First-principles data

Within r2SCAN+U, from the elastic constants, FeSbO4 [Cmmm] is found to have a longitudinal sound velocity vl (polycrystalline average) of 7.53 km s⁻¹, a transverse elastic wave velocity vt of the polycrystalline material of 4.14 km s⁻¹ and a Debye temperature θD calculated from elastic constants of 601 K.

cubic In4Sb3P [P-43m] was studied in r2SCAN+rVV10, from the elastic constants, where its longitudinal sound velocity vl (polycrystalline average) equals 3.87 km s⁻¹, its transverse elastic wave velocity vt of the polycrystalline material equals 2.09 km s⁻¹ and its Debye temperature θD calculated from elastic constants equals 217 K.